BaMg3O4 (Cmmm) was studied in vdW-DF2, where its conventional cell volume equals 216.6 Å³ and its number of atoms in the cell equals 16.
Within SevenNet-l3i5 (machine-learned potential), MnNi3Al2 (P4/mmm) is found to have a conventional cell volume of 71.02 Å³ and a number of atoms in the cell of 6.
Within r²SCAN, Tl3GeF7 (P4/mbm) is found to have a conventional cell volume (22 atoms) of 375.3 Å³.
Within MACE-MPA-0 (machine-learned potential), Ti (Cmcm) is found to have a conventional cell volume (4 atoms) of 69.11 Å³.
La6Co13Pb (I4/mcm) was studied in r²SCAN, where its conventional cell volume (Z = 4) equals 1532 Å³.
Within GGA-PBEsol, AuCu (P213) is found to have a conventional cell volume of 116.7 Å³ and a number of formula units Z of 4.
Within LDA, Ca₂CdSb (Amm2) is found to have a conventional cell volume of 222.7 Å³ and a number of atoms in the cell of 8.
Within r²SCAN, SrNiYTaO₆ (F4̄3m) is found to have a conventional cell volume (Z = 4) of 487.1 Å³.
Within vdW-DF3-opt2, 1T-stannic selenide is found to have a conventional cell volume of 78.36 Å³ and a number of formula units Z of 1.
Within r2SCAN-L, Sr4NiPtCu2P4 (Imm2) is found to have a conventional cell volume (24 atoms) of 500.6 Å³.
KCuZrS₃ (Cmcm) was studied in r²SCAN, where its conventional cell volume equals 519.4 Å³ and its number of atoms in the cell equals 24.
Cs2Au3O2Cl (R-3m) was studied in GGA-PBE, where its conventional cell volume (hexagonal axes, Z = 3) equals 784.1 Å³ and its volume per atom equals 32.67 Å³.
Ca4ZnFe3Si8O24 (P2) was studied in r2SCAN+U, where its conventional cell volume (Z = 1) equals 450.4 Å³.
ordered Mg₀.₅Zn₀.₅O (P3m1) was studied in PET-MAD-S 1.6 (machine-learned potential), where its conventional cell volume equals 141.7 Å³ and its number of atoms in the cell equals 12.
Ti₂Mo₂CN (I4̄m2) was studied in GGA-PBEsol, where its conventional cell volume equals 148.6 Å³ and its number of atoms in the cell equals 12.
MgTi2Pt4Zn (R-3m) was studied in r²SCAN, where its conventional cell volume (hexagonal axes) equals 367.0 Å³ and its number of formula units Z equals 3.